Computed values

When trigonal ZrSi2O6 (space group P-31m) is calculated with r2SCAN meta-GGA, the entropy at 298.15 K is 103.95 J/(mol K). When trigonal Ga3As2Sb (space group P3m1) is calculated with PET-OMAD-S (machine-learned potential), the entropy at 298.15 K is 213.48 J/(mol K).